Simulation summary

Within PBEsol, NdSb (space group Fm-3m, no. 225) is found to have a square-wire resistivity ρ (w = 8 nm, T = 300 K) of 60.9 μΩ-cm.